According to r2SCAN meta-GGA, V4Cr (R-3m, #166) has a wavelength of the dip in reflectivity of 600 nm and a R_min at the reflectivity dip of 53 %.